Simulation summary

r²SCAN+rVV10 gives tetragonal RaMn$_{2}$Bi$_{2}$ (No. 139) a net magnetic moment of 0.00 μB per formula unit.
DFT-r2SCAN gives Hf$_{2}$AlC MAX phase a net magnetic moment of 0.00 μB per formula unit.